Computed values

According to r2SCAN+rVV10, a tetragonal Ir₃Si(001)/cubic Y₂Ti₂O₇(100) junction has a minimum interfacial distance of 1.67 Å and an interfacial dipole energy of 0.638 eV. According to r2SCAN+rVV10, a cubic VN(100)/CaFe2O4-type SrIn₂O₄(100) junction has a minimum interfacial distance of 1.78 Å and an interfacial dipole energy of -0.39 eV. According to r2SCAN+rVV10, Fm-3m Pt(111) on P-1 Mg2V2O7(001) has a minimum interfacial distance of 2.12 Å and an interfacial dipole energy of 1.15 eV. At the r2SCAN+rVV10 level, a cubic LaRh₂(111)/monoclinic Nb₂O₅(100) junction shows a minimum interfacial distance of 2.15 Å and an interfacial dipole energy of -2.00 eV. At the r2SCAN+rVV10 level, a cubic SrTl(110)/tetragonal InGaP₂(100) [zincblende (110)] junction, coincidence cell 3 shows a minimum interfacial distance of 2.92 Å and an interfacial dipole energy of -1.50 eV. According to r2SCAN+rVV10, a tetragonal ThOTe(001)/β-SiB₃(010) junction has a minimum interfacial distance of 2.56 Å. According to r2SCAN+rVV10, P63/mmc Zr3Al3C5(0001) on Fm-3m CrN(100) has a minimum interfacial distance of 1.93 Å and an interfacial dipole energy of -0.76 eV. At the r2SCAN+rVV10 level, a hexagonal Re(101̄0)/monoclinic SrNb₂O₆(101) junction shows a minimum interfacial distance of 1.96 Å and an interfacial dipole energy of 0.588 eV. According to r2SCAN+rVV10, a rock-salt MgO(100)/cubic ZnAl₂O₄(100) junction has a minimum interfacial distance of 1.80 Å and an interfacial dipole energy of -0.712 eV. According to r2SCAN+rVV10, a cubic TiN(100)/monoclinic HfS₃(001) junction has a minimum interfacial distance of 2.65 Å and an interfacial dipole energy of -2.39 eV. According to r2SCAN+rVV10, a C15 NdMg₂(100)/cubic ZnSe₂(100) junction has a minimum interfacial distance of 2.58 Å and an interfacial dipole energy of -1.76 eV. At the r2SCAN+rVV10 level, a rock-salt InTe(110)/rhombohedral LaAlO₃(101̄4) junction shows a minimum interfacial distance of 2.18 Å and an interfacial dipole energy of 0.20 eV.